Simulation summary

SrAgGa3 in I4mm; r²SCAN; interband imaginary permittivity ε″ at 3 eV 14; interband imaginary permittivity ε″ at 5 eV 4.4